| compound | symmetry | method | net magnetic moment excluding Tb 4f moments [μB per formula unit] | magnetization μ0M (Tb-4f moments not included) [T] | percent spin polarization at the Fermi level excluding Tb 4f moments |
|---|---|---|---|---|---|
| La4Ce3TbN8 | R-3m | DFT (r2SCAN) | 1.62 | 0.069 | 63 |